First-principles data

cubic Ga4AsP3 in P-43m, #215
functional: r²SCAN
unit cell volume: 166.8 Å³
number of atoms in the cell: 8
volume per atom: 20.85 Å³

trigonal Sc6SnPbS in P3m1, #156
functional: r²SCAN
unit cell volume: 200.5 Å³
number of formula units Z: 1
volume per atom: 22.28 Å³